Computed values

r2SCAN run on Hf(SeO3)2 (hafnium selenite) in P21/c, #14, T/K = 300 finished: size of cubic forces relative to harmonic forces in per cent for classical thermal motion = 15, 100 × τ_4ph⁻¹/τ_total⁻¹ for heat-carrying modes = 40, percentage contribution of tunneling to thermal conductivity = 28
r2SCAN+U run on Co2InSnO6 in R3, at 600 K finished: size of cubic forces relative to harmonic forces in per cent for classical thermal motion = 21, 100 × τ_4ph⁻¹/τ_total⁻¹ for heat-carrying modes = 8, percentage contribution of tunneling to thermal conductivity = 6
r2SCAN+rVV10 run on WOBr4 in I4, at 600 K finished: size of cubic forces relative to harmonic forces in per cent for classical thermal motion = 23, 100 × τ_4ph⁻¹/τ_total⁻¹ for heat-carrying modes = 33, percentage contribution of tunneling to thermal conductivity = 7
r2SCAN run on Li6WN4 in P42/nmc, at 600 K finished: size of cubic forces relative to harmonic forces in per cent for classical thermal motion = 24, 100 × τ_4ph⁻¹/τ_total⁻¹ for heat-carrying modes = 8, percentage contribution of tunneling to thermal conductivity = 17